When V2CrCo (P4/mmm) is calculated with BEEF-vdW, the conventional cell volume (4 atoms) is 48.84 Å³.
We ran r2SCAN+rVV10 on Ba3Sb2S7 (C2/c) and found that its unit cell volume is 2774 Å³ and its number of formula units Z is 8.
We ran LDA on Sc$_3$IrGaAl$_2$Ge$_2$ (Amm2, no. 38) and found that its unit cell volume is 299.4 Å³, its number of formula units Z is 2 and its volume per atom is 16.63 Å³.
When Cs$_2$CaMgAs$_2$ (P$\bar{4}$m2, no. 115) is calculated with HSE06, the cell volume V (6 atoms) is 205.0 Å³.
When Ti2AgH2 (I4/mmm) is calculated with OFR2, the unit-cell volume (Z = 2) is 108.3 Å³.
We ran SevenNet-l3i5 (machine-learned potential) on Mg$_2$ZrTiPt$_4$Bi$_4$ (I$\bar{4}$, no. 82) and found that its volume of the unit cell (24 atoms) is 550.6 Å³.
When HfTiZr$_2$O$_8$ (P$\bar{4}$2m, no. 111) is calculated with PBEsol, the conventional cell volume is 127.8 Å³ and the number of formula units Z is 1.
We ran r2SCAN+rVV10 on NaGeSi$_2$As$_3$ (P6$_3$/m, no. 176) and found that its conventional cell volume is 1165 Å³ and its number of formula units Z is 6.
We ran PBE on cesium hexachlorogermanate (Fm$\bar{3}$m, no. 225) and found that its cell volume (Z = 4) is 1153 Å³ and its volume per atom is 32.02 Å³.
We ran r2SCAN on ZnYPd2 (P4/mmm) and found that its unit cell volume is 70.66 Å³, its number of atoms in the cell is 4 and its volume per atom is 17.66 Å³.
We ran r2SCAN on GdBi$_2$O$_4$Cl (P4/mmm, no. 123) and found that its cell volume (Z = 1) is 136.1 Å³.
When PbSiO3 (P2/c) is calculated with PBEsol, the conventional cell volume (60 atoms) is 893.0 Å³.
We ran r2SCAN on Hf3ZrN3 (R3m) and found that its volume of the conventional unit cell (hexagonal axes) is 281.4 Å³ and its number of atoms in the cell is 21.
When Mg$_2$CdSe$_3$ (Cc, no. 9) is calculated with SevenNet-0 (machine-learned potential), the unit-cell volume (Z = 4) is 669.3 Å³.
We ran r2SCAN+rVV10 on RbTl$_5$Br$_6$ (C2/m, no. 12) and found that its unit cell volume is 878.6 Å³ and its number of formula units Z is 2.
When Ti$_3$CrCN$_3$ (Cm, no. 8) is calculated with PBEsol, the unit cell volume (Z = 2) is 146.8 Å³ and the volume per atom is 9.172 Å³.
When zirconium vanadate (P2$_1$/c, no. 14) is calculated with r2SCAN, the volume of the conventional unit cell (Z = 2) is 367.8 Å³.
We ran r2SCAN+U+rVV10 on TiCl$_2$F (Immm, no. 71) and found that its cell volume (8 atoms) is 162.1 Å³.
We ran CHGNet 0.3.0 (machine-learned potential) on ε-iron monosilicide (P2$_1$3, no. 198) and found that its unit cell volume is 87.55 Å³ and its number of formula units Z is 4.
When Ca$_4$PdZn (P4/mmm, no. 123) is calculated with optB88-vdW, the volume of the conventional unit cell (6 atoms) is 173.2 Å³ and the volume per atom is 28.87 Å³.
We ran r2SCAN on Na$_7$Pd$_3$As$_2$ (P$\bar{3}$m1, no. 164) and found that its unit cell volume is 314.9 Å³ and its number of atoms in the cell is 12.
We ran r2SCAN+U on CuCoMnF6 (P42nm) and found that its volume of the conventional unit cell (Z = 2) is 214.6 Å³.
We ran PBE on B2 YCd (Pm-3m) and found that its unit cell volume (2 atoms) is 52.82 Å³ and its volume per atom is 26.41 Å³.
We ran vdW-DF-C09 on Sb$_2$Ba$_2$CuO$_6$ (I4/mmm, no. 139) and found that its volume of the conventional unit cell is 349.2 Å³ and its number of atoms in the cell is 22.